Task: estimate the r²SCAN+rVV10 result for triclinic C24H18Cl2N4O2 in P-1.
Answer: volume of the conventional unit cell (50 atoms) 496.5 Å³ and volume per atom 9.930 Å³

Task: estimate the r²SCAN result for trigonal InSc8SeS11 in P-3m1.
Answer: volume of the conventional unit cell 508.2 Å³ and number of formula units Z 1

Task: estimate the rVV10 result for monoclinic SbTeCl in C2/m.
Answer: volume of the conventional unit cell (12 atoms) 380.3 Å³

Task: estimate the r²SCAN result for W8Mo in I4/mmm.
Answer: volume of the conventional unit cell (Z = 2) 285.3 Å³ and volume per atom 15.85 Å³

Task: estimate the GGA-PBEsol result for orthorhombic Sn5Se4Te in Immm.
Answer: volume of the conventional unit cell (20 atoms) 544.8 Å³ and volume per atom 27.24 Å³

Q: What does r²SCAN give for monoclinic Pt2LiNa3O6 in C2/m?
A: The volume of the conventional unit cell (24 atoms) is 256.3 Å³ and the volume per atom is 10.68 Å³.

Task: estimate the HSE result for tetragonal AuZn2BO4 in I-42m.
Answer: volume of the conventional unit cell (16 atoms) 169.9 Å³

Q: What does PET-OMat-S (machine-learned potential) give for triclinic Ga5AlAs4Sb2 in P1?
A: The volume of the conventional unit cell (Z = 1) is 308.8 Å³ and the volume per atom is 25.73 Å³.

Q: What does r²SCAN give for ZrGe3 in Cmcm?
A: The volume of the conventional unit cell is 293.5 Å³ and the number of atoms in the cell is 16.

Task: estimate the PET-OMat-S (machine-learned potential) result for tetragonal Mo4Ta3 in I4/mmm.
Answer: volume of the conventional unit cell 233.7 Å³, number of atoms in the cell 14 and volume per atom 16.69 Å³

Q: What does r²SCAN-L give for tetragonal AlPdMg5 in P4/mmm?
A: The volume of the conventional unit cell is 140.4 Å³, the number of atoms in the cell is 7 and the volume per atom is 20.05 Å³.

Q: What does PET-MAD-S 1.6 (machine-learned potential) give for tetragonal WTiN in I4_1md?
A: The volume of the conventional unit cell is 144.1 Å³ and the number of atoms in the cell is 12.

Q: What does r²SCAN give for monoclinic Fe3CrAs4 in Pm?
A: The volume of the conventional unit cell is 118.9 Å³ and the number of atoms in the cell is 8.

Q: What does BEEF-vdW give for RbCuGeF6 in P312?
A: The volume of the conventional unit cell is 164.4 Å³, the number of atoms in the cell is 9 and the volume per atom is 18.26 Å³.

Q: What does r²SCAN give for tetragonal PtMgH in P4/mmm?
A: The volume of the conventional unit cell (Z = 1) is 34.77 Å³ and the volume per atom is 11.59 Å³.

Q: What does SCAN give for tetragonal Hf2InAuO6 in P4/mmm?
A: The volume of the conventional unit cell (Z = 1) is 129.4 Å³.

Task: estimate the r²SCAN+rVV10 result for tetragonal Mn3Mg2Ba2KAs5 in P4/nmm.
Answer: volume of the conventional unit cell (Z = 2) 627.6 Å³ and volume per atom 24.14 Å³

Task: estimate the r²SCAN result for orthorhombic AlIrCoTi in Pmmm.
Answer: volume of the conventional unit cell (Z = 1) 53.85 Å³ and volume per atom 13.46 Å³

Task: estimate the HSE result for double perovskite NbScBa2O6.
Answer: volume of the conventional unit cell 554.0 Å³ and number of formula units Z 4

Task: estimate the PET-OMat-S (machine-learned potential) result for cubic Ni3Ta in Pm-3m.
Answer: volume of the conventional unit cell (4 atoms) 49.57 Å³

Task: estimate the GGA-PBEsol result for tetragonal SbO2F in P4/mmm.
Answer: volume of the conventional unit cell 59.12 Å³, number of atoms in the cell 4 and volume per atom 14.78 Å³

Task: estimate the GGA-PBEsol result for trigonal Al2Ga3TlSb6 in P3m1.
Answer: volume of the conventional unit cell (12 atoms) 360.3 Å³

Q: What does r²SCAN+rVV10 give for hexagonal InZnAc in P6_3mc?
A: The volume of the conventional unit cell is 167.2 Å³ and the number of formula units Z is 2.

Q: What does HSE give for orthorhombic PbSnIn2Au8Sb4 in Cmmm?
A: The volume of the conventional unit cell (Z = 2) is 749.8 Å³.